DFT results

Within r2SCAN+U, MnVSb2O8 (Cmmm) is found to have a cell volume (24 atoms) of 267.6 Å³.